| Formula | Symmetry | Method | Remark | Energy of mixing from InSb3STe5 and InSb3SSe5 in the Cm structure [meV/atom] |
|---|---|---|---|---|
| InSb3STe2Se3 | Cm, monoclinic | r2SCAN-L | doubtful: it includes the strain energy of another functional's geometry | -1.207 |